Calculated properties

With r2SCAN+U, we obtain for Li2VO(P2O7) in P21/c, monoclinic a Bader partial charge averaged over Li sites of 0.92 e, a Bader partial charge averaged over V sites of 2.21 e, a Bader partial charge averaged over P sites of 3.88 e and a Bader partial charge averaged over O sites of -1.48 e.

Calculations on a (0 1 0) slab of Ni3GaGe2Si3 in Imm2, orthorhombic (non-spin-polarized) with r²SCAN yield a γ_surf of 1.09 J/m2.

Calculations on BaAlIO6 in P312, trigonal with r²SCAN yield an energy above the hull (EAH) of 0.0 meV/atom, a cohesive energy per atom of 4.60 eV atom⁻¹, a theoretical density of 4.96 g/cc and a SOC-corrected formation energy of -1.935 eV atom⁻¹.

With r²SCAN, we obtain for PtCu2Au6 in C2/m, monoclinic an EFG Vzz (Cu) of 0.87 ×10²¹ V/m², an EFG asymmetry parameter η at the Cu site of 0.22, an abs(CQ) for Cu of 4.64 MHz and a highest zero-field quadrupole resonance frequency of the Cu nuclei of 2.34 MHz.

Calculations on MgZn2As2 in P-3m1 with HSE06 + SOC yield an undoped electrical conductivity over relaxation time along the a axis at 300 K of 3.3e-05 ×10¹⁸ per Ω m s, an undoped electrical conductivity over relaxation time along the a axis at 600 K of 0.029 ×10¹⁸ per Ω m s, an undoped electrical conductivity over relaxation time along the a axis at 900 K of 0.36 ×10¹⁸ per Ω m s, a c-axis electrical conductivity per relaxation time σ/τ of the undoped material at 300 K of 3.6e-05 ×10¹⁸ per Ω m s, a c-axis electrical conductivity per relaxation time σ/τ of the undoped material at 600 K of 0.031 ×10¹⁸ per Ω m s and a c-axis electrical conductivity per relaxation time σ/τ of the undoped material at 900 K of 0.37 ×10¹⁸ per Ω m s.

Calculations on the VN/AlGaAs2(001) metal-semiconductor junction with r2SCAN with HSE06 band edges (remark: this method failed a lab check: a barrier's change between two contacts on one III–V crystal; this method failed a lab check: a barrier's change between two nitrides or other such compounds on Si or Ge) yield a Schottky barrier height for electrons of 1.23 eV and a Schottky barrier height for holes of 0.51 eV.

Calculations on Mn5Al2SiB2 in P4/mbm, tetragonal with r²SCAN yield a number of electrons in occupied 2p states per B atom of 2.7 and a centroid of the occupied B 2p PDOS (EF = 0) of -4.53 eV.

Calculations on CeMnAsO in P4/nmm, tetragonal (at a temperature of 300 K) with r²SCAN yield a median group velocity of heat-carrying phonons along the direction of lowest thermal conductivity of 1.6 km s⁻¹ and a median phonon lifetime (heat-carrying modes, minimum-κ direction) of 56 ps.